* EuPS3 (space group P21/c): r2SCAN rms displacement at 298 K (S, a) 0.119 Å, rms displacement at 298 K (S, b) 0.116 Å, rms displacement at 298 K (S, c) 0.113 Å
* Au₃BiO₆ (space group C2/m): r2SCAN rms displacement at 298 K (Bi, a) 0.107 Å, rms displacement at 298 K (Bi, b) 0.073 Å, rms displacement at 298 K (Bi, c) 0.106 Å, rms displacement at 298 K (Au, a) 0.077 Å, rms displacement at 298 K (Au, b) 0.067 Å, rms displacement at 298 K (Au, c) 0.093 Å